formula  space group  method  result
La3 Ru3 Zn1  No. 11  r²SCAN  states at the Fermi level per eV per atom of its element (La 5d) 0.39; states at the Fermi level per eV per atom of its element (La 4f) 0.055; states at the Fermi level per eV per atom of its element (Ru 4d) 0.72; states at the Fermi level per eV per atom of its element (Zn 3d) 0.018
Ag3 Ba6 O1  No. 36  r²SCAN  states at the Fermi level per eV per atom of its element (Ba 5d) 1.01; states at the Fermi level per eV per atom of its element (Ag 4d) 0.022; states at the Fermi level per eV per atom of its element (O 2p) 0.058
In1 Mg5 Pt4  No. 123  r²SCAN  states at the Fermi level per eV per atom of its element (Pt 5d) 0.11; states at the Fermi level per eV per atom of its element (In 5s) 0.087; states at the Fermi level per eV per atom of its element (In 5p) 0.45
Al1 O1 Sc1 Y2  No. 123  r²SCAN  states at the Fermi level per eV per atom of its element (Y 4d) 1.00; states at the Fermi level per eV per atom of its element (Sc 3d) 1.09; states at the Fermi level per eV per atom of its element (Al 3p) 0.10; states at the Fermi level per eV per atom of its element (O 2p) 0.060
Ta4Cr  I4/m  r²SCAN  states at the Fermi level per eV per atom of its element (Ta 5d) 0.91; states at the Fermi level per eV per atom of its element (Cr 3d) 0.82
TaW2  Fmmm  r²SCAN  states at the Fermi level per eV per atom of its element (Ta 5d) 0.38; states at the Fermi level per eV per atom of its element (W 5d) 0.29
Au2 Rh1 Zn8  No. 12  r²SCAN  states at the Fermi level per eV per atom of its element (Rh 4d) 0.46; states at the Fermi level per eV per atom of its element (Au 5d) 0.060; states at the Fermi level per eV per atom of its element (Zn 3d) 0.007
Bi2 Pt1 Sr1  No. 65  r2SCAN+rVV10  states at the Fermi level per eV per atom of its element (Sr 4d) 0.096; states at the Fermi level per eV per atom of its element (Pt 5d) 0.069; states at the Fermi level per eV per atom of its element (Bi 6s) 0.024; states at the Fermi level per eV per atom of its element (Bi 6p) 0.19
Mn4Co5Ga  P4/mmm  r²SCAN  states at the Fermi level per eV per atom of its element (Mn 3d) 0.60; states at the Fermi level per eV per atom of its element (Co 3d) 0.64; states at the Fermi level per eV per atom of its element (Ga 4s) 0.013; states at the Fermi level per eV per atom of its element (Ga 4p) 0.16
Hf3 Mn1 Te2 Zr3  No. 189  r²SCAN  states at the Fermi level per eV per atom of its element (Hf 5d) 0.56; states at the Fermi level per eV per atom of its element (Zr 4d) 0.65; states at the Fermi level per eV per atom of its element (Mn 3d) 0.59; states at the Fermi level per eV per atom of its element (Te 5s) 0.007; states at the Fermi level per eV per atom of its element (Te 5p) 0.037
C2 Ge1 V4  No. 166  r²SCAN  states at the Fermi level per eV per atom of its element (V 3d) 0.98; states at the Fermi level per eV per atom of its element (Ge 4s) 0.047; states at the Fermi level per eV per atom of its element (Ge 4p) 0.14; states at the Fermi level per eV per atom of its element (C 2p) 0.057
Ca1 Y3 Zn4  No. 123  r²SCAN  states at the Fermi level per eV per atom of its element (Ca 3d) 0.45; states at the Fermi level per eV per atom of its element (Y 4d) 0.91; states at the Fermi level per eV per atom of its element (Zn 3d) 0.011
Mg2Zn  Pnma  r²SCAN  states at the Fermi level per eV per atom of its element (Zn 3d) 0.005
Co3 Ga1  No. 71  r²SCAN  states at the Fermi level per eV per atom of its element (Co 3d) 0.66; states at the Fermi level per eV per atom of its element (Ga 4s) 0.043; states at the Fermi level per eV per atom of its element (Ga 4p) 0.21
Pd8Al2Ge  Immm  r²SCAN  states at the Fermi level per eV per atom of its element (Pd 4d) 0.27; states at the Fermi level per eV per atom of its element (Al 3p) 0.28; states at the Fermi level per eV per atom of its element (Ge 4s) 0.092; states at the Fermi level per eV per atom of its element (Ge 4p) 0.43
TiRhCu  C2/c  r²SCAN  states at the Fermi level per eV per atom of its element (Ti 3d) 0.66; states at the Fermi level per eV per atom of its element (Rh 4d) 0.18; states at the Fermi level per eV per atom of its element (Cu 3d) 0.069
In3 N3 Sc4 V2  No. 15  r²SCAN  states at the Fermi level per eV per atom of its element (Sc 3d) 0.36; states at the Fermi level per eV per atom of its element (V 3d) 0.86; states at the Fermi level per eV per atom of its element (In 5s) 0.049; states at the Fermi level per eV per atom of its element (In 5p) 0.20; states at the Fermi level per eV per atom of its element (N 2p) 0.044
Co3 Mn4 Ni1  No. 123  r²SCAN  states at the Fermi level per eV per atom of its element (Mn 3d) 0.54; states at the Fermi level per eV per atom of its element (Co 3d) 0.73; states at the Fermi level per eV per atom of its element (Ni 3d) 0.12
Y4Mg3Ru  P4/mmm  r²SCAN  states at the Fermi level per eV per atom of its element (Y 4d) 1.03; states at the Fermi level per eV per atom of its element (Ru 4d) 0.25
Ag1 O8 P2 Pt1  No. 2  r²SCAN  states at the Fermi level per eV per atom of its element (Ag 4d) 0.60; states at the Fermi level per eV per atom of its element (Pt 5d) 0.56; states at the Fermi level per eV per atom of its element (P 3p) 0.010; states at the Fermi level per eV per atom of its element (O 2p) 0.23
HfZr2Sn4Sb2  C2  r²SCAN  states at the Fermi level per eV per atom of its element (Hf 5d) 0.48; states at the Fermi level per eV per atom of its element (Zr 4d) 0.54; states at the Fermi level per eV per atom of its element (Sn 5s) 0.041; states at the Fermi level per eV per atom of its element (Sn 5p) 0.19; states at the Fermi level per eV per atom of its element (Sb 5s) 0.038; states at the Fermi level per eV per atom of its element (Sb 5p) 0.16
LaGe5  Immm  r²SCAN  states at the Fermi level per eV per atom of its element (La 5d) 0.44; states at the Fermi level per eV per atom of its element (La 4f) 0.16; states at the Fermi level per eV per atom of its element (Ge 4s) 0.052; states at the Fermi level per eV per atom of its element (Ge 4p) 0.32
In2 Mg5 Ni1 Pd2  No. 127  r²SCAN  states at the Fermi level per eV per atom of its element (Ni 3d) 0.39; states at the Fermi level per eV per atom of its element (Pd 4d) 0.11; states at the Fermi level per eV per atom of its element (In 5s) 0.094; states at the Fermi level per eV per atom of its element (In 5p) 0.45
Fe1 Y3  No. 63  r²SCAN  states at the Fermi level per eV per atom of its element (Y 4d) 0.69; states at the Fermi level per eV per atom of its element (Fe 3d) 0.28